Computed values

compound; symmetry; system; method; remark; result
Co2Ni2Cu3; C2/m, #12; -; r²SCAN; -; magnetization M 0.72 μ_B/atom
Ruddlesden-Popper Sr2HfO4; I4/mmm, #139; O-site vacancy, site 4e at 0 0 0.16; DD-RSH-CAM; "further charges may be stable; The perfect crystal gains by a distortion that a defect or a carrier set off in another calculation, so it is probably unstable at 0 K, and these numbers are for the undistorted form"; "(2+/+) level relative to the valence band maximum 4.17 eV; (2+/+) level's depth below the conduction band minimum 2.54 eV; (+/0) level relative to the valence band maximum 4.87 eV; (+/0) level's depth below the conduction band minimum 1.84 eV"
La3Sn7; Cmmm, #65; -; PBEsol + SOC; -; "superconducting energy gap 0.29 meV; relative spread of the superconducting gap 25 %; London magnetic penetration depth 70 nm; coherence length in the superconducting state 210 nm; phonon-enhanced Sommerfeld coefficient 24 mJ/(K² mol of formula units); density of states at the Fermi level for both spins 0.63 per eV per atom"
laitakarite (Bi4Se3); -; -; r²SCAN+rVV10; -; bulk elastic modulus 38 GPa
(101) zircon-type holmium vanadate surface; -; Ho termination above 2 O; r²SCAN; 4f levels left out; "occupied surface-state energy relative to the VBM 0.23 eV; tensile surface stress τ averaged over in-plane directions -0.2 N/m"
TlVCl3; P63/mmc; (10-10) surface; r²SCAN+rVV10; -; surface energy 0.20 J m⁻²
R3m MoS2 (0001) contacted by I41/amd Sn (110); -; -; r²SCAN+rVV10 with HSE06 band edges; this method failed a lab check: a barrier's change between two metals on one substrate; "Ec − EF at the interface 0.60 eV; EF − Ev at the interface 0.82 eV"
Ra3CaAm2O9; P-3m1, #164; -; r²SCAN; -; absolute local spin moment on Am including SOC 3.72 μB